DFT results

AlSiP (space group R3m) by r²SCAN => root mean square displacement (RMSD) of aluminum atoms along a single axis at 0 K 5.1 pm, root mean square displacement (RMSD) of aluminum atoms along a single axis at 300 K 8.4 pm, root mean square displacement (RMSD) of silicon atoms along a single axis at 0 K 4.9 pm, root mean square displacement (RMSD) of silicon atoms along a single axis at 300 K 7.9 pm, root mean square displacement (RMSD) of phosphorus atoms along a single axis at 0 K 4.8 pm, root mean square displacement (RMSD) of phosphorus atoms along a single axis at 300 K 8.0 pm
InAl$_3$Sb$_4$ (space group #215) by r²SCAN => root mean square displacement (RMSD) of aluminum atoms along a single axis at 0 K 5.4 pm, root mean square displacement (RMSD) of aluminum atoms along a single axis at 300 K 10.7 pm, root mean square displacement (RMSD) of indium atoms along a single axis at 0 K 4.2 pm, root mean square displacement (RMSD) of indium atoms along a single axis at 300 K 11.2 pm, root mean square displacement (RMSD) of antimony atoms along a single axis at 0 K 4.0 pm, root mean square displacement (RMSD) of antimony atoms along a single axis at 300 K 10.1 pm
BaCu$_2$Se$_2$ (space group #62) by r²SCAN => root mean square displacement (RMSD) of copper atoms along a single axis at 0 K 5.5 pm, root mean square displacement (RMSD) of copper atoms along a single axis at 300 K 13.3 pm, root mean square displacement (RMSD) of selenium atoms along a single axis at 0 K 4.2 pm, root mean square displacement (RMSD) of selenium atoms along a single axis at 300 K 9.4 pm, root mean square displacement (RMSD) of barium atoms along a single axis at 0 K 3.9 pm, root mean square displacement (RMSD) of barium atoms along a single axis at 300 K 9.9 pm
CaTa4O11 (space group P6322) by r²SCAN => root mean square displacement (RMSD) of oxygen atoms along a single axis at 0 K 5.5 pm, root mean square displacement (RMSD) of oxygen atoms along a single axis at 300 K 8.2 pm, root mean square displacement (RMSD) of calcium atoms along a single axis at 0 K 5.1 pm, root mean square displacement (RMSD) of calcium atoms along a single axis at 300 K 9.0 pm, root mean square displacement (RMSD) of tantalum atoms along a single axis at 0 K 2.7 pm, root mean square displacement (RMSD) of tantalum atoms along a single axis at 300 K 6.1 pm